Crystal, Space group, Functional, Plasma frequency [eV], Rms Fermi velocity [×10⁵ m/s], Resistivity times mean free path [×10⁻¹⁶ Ω m²], Lowest plasma frequency [eV], Highest plasma frequency [eV], Resistivity times mean free path along best axis [×10⁻¹⁶ Ω m²]
magnesium iridium silicide (Mg2Ir5Si3), No. 36, r²SCAN, 2.48, 3.07, 27.6, 1.94, 2.91, 22.3